Calculated properties

r²SCAN+rVV10 predicts that ZnInAsS (R3m) has a unit cell volume (hexagonal axes) of 287.6 Å³ and a number of formula units Z of 3.
DFT (PBEsol) predicts that ErPdAsP (P4/nmm) has a unit cell volume (8 atoms) of 143.2 Å³.
DFT (r2SCAN) gives ScPtSn (F-43m) a unit cell volume (12 atoms) of 260.4 Å³.
r²SCAN+SOC gives Pd$_{4}$Zn$_{2}$InSn (P4/mmm) a unit cell volume of 126.7 Å³ and a number of formula units Z of 1.
hybrid DFT (HSE06) predicts that Ga$_{4}$Sb$_{3}$As (Cm) has a unit cell volume of 438.2 Å³, a number of formula units Z of 2 and a volume per atom of 27.39 Å³.
r²SCAN+rVV10 gives MgSc$_{2}$Te$_{2}$I$_{4}$ (C2/m) a unit cell volume (Z = 2) of 610.9 Å³ and a volume per atom of 33.94 Å³.
MACE-MPA-0 (machine-learned potential) predicts that TaSbO$_{5}$ (I4mm) has a unit cell volume of 265.6 Å³ and a number of atoms in the cell of 14.
DFT (r2SCAN) predicts that Al$_{2}$PSb (Pmc2$_{1}$) has a unit cell volume of 197.0 Å³ and a number of formula units Z of 2.